Computed values

According to r2SCAN meta-GGA, NdSeO3Cl (space group Pnma) (remark: 4f levels left out) has an energy above the hull (EAH) of 0.0 meV per atom and a mass density of 5.00 g/cm^3.